First-principles data

1. BaPtO3 (space group P63mc): r2SCAN meta-GGA spontaneous polarisation 35.3 μC/cm2, ferroelectric switching barrier (upper bound) 20.6 meV/atom, polar well depth ΔE per atom (upper bound) 20.6 meV/atom, upper bound on the theoretical polarization switching field 9.2 MV/cm, energy difference ΔE (non-polar reference minus polar structure) 20.6 meV/atom
2. Na₆MnSe₄ (space group P6₃mc, #186): HSE06 hybrid DFT optical dielectric constant 3.97, RI 1.99, double refraction 0.030, below-gap reflectance 0.110, electronic polarisability 31.8 Å³ per formula unit